DFT results

compound  symmetry  case  functional  remark  result
La3O12Sc4Y  Pm  -  r²SCAN  signs depend on the cell's orientation  piezo constant e11 -0.35 C/m²; piezo constant e12 -0.09 C/m²; piezo constant e13 0.12 C/m²; piezo constant e15 -0.08 C/m²; piezo constant e24 -0.28 C/m²; piezo constant e26 -0.27 C/m²
chalcostibite CuS2Sb  -  -  rev-vdW-DF2  -  lowest photon energy hν with α ≥ 10 μm⁻¹ 1.412 eV; reflectance R at λ = 589 nm 48.34 %; real refractive index (589 nm) 4.354; k (589 nm) 2.246; real refractive index (193 nm) 1.627; k (193 nm) 1.915
AgF8Na2Zr  Cmmm  -  r²SCAN  -  energy separation to the next valence band of the same spin 0.42 eV
C12H14BrNO2  P21  -  r2SCAN+rVV10  -  number of 2p electrons per nitrogen atom in filled states 3.2; nitrogen 2p band centre (filled states only, valence band top at zero) -5.37 eV; number of 4p electrons per bromine atom in filled states 5.0; bromine 4p band centre (filled states only, valence band top at zero) -2.85 eV
Rb2KAgF6  I4/m  -  r2SCAN shifted to the HSE06 gap  -  refractive index at 589 nm (E ⊥ c) 1.61; real part of the refractive index for E ∥ c at 589 nm 1.63
RuS6Sr3  R-3c  -  GGA-PBEsol  -  volume per atom 21.2 Å^3/atom
Br4NiRbTl  P21/m  -  r2SCAN+U+rVV10  -  Weiss temperature -15 K
Nb2Ti3Zn3  Immm  -  r²SCAN  -  nearest-neighbour bond length d(Ti–Zn) 2.76 Å; distance between nearest niobium atoms 2.79 Å
GeSSe  Pmm2  -  r2SCAN+rVV10  -  calculated min. direct gap 0.27 eV
Al2As2Cs2O9  P-1  valence-band holes  r2SCAN + SOC  The holes are so heavy that they may hop rather than move in bands, which the calculation assumes  Seebeck coefficient α for a doping density of 1e+18/cm³ at 900 K 877 μV K⁻¹; Seebeck coefficient α for a doping density of 1e+19/cm³ at 900 K 678 μV K⁻¹; Seebeck coefficient α for a doping density of 1e+20/cm³ at 900 K 480 μV K⁻¹; Seebeck coefficient α for a doping density of 1e+21/cm³ at 900 K 282 μV K⁻¹
BiHg2K3O6  C2/m  -  r2SCAN shifted to the HSE06 gap  -  refractive index at 589 nm at 38° to the c axis 1.99; n (E ∥ b, λ = 589 nm) 2.05; real part of the refractive index at 589 nm with the electric field 26° off the a axis 2.25
scheelite-type O4OsRb  -  -  r²SCAN  -  K_0 22 GPa